monoclinic Er3 P4 Rh7 (space group #12); r2SCAN; unit cell volume: 432.0 Å³; number of atoms in the cell: 28
In9Al3O2 (space group P-3m1); PBEsol; conventional cell volume: 305.2 Å³; number of formula units Z: 1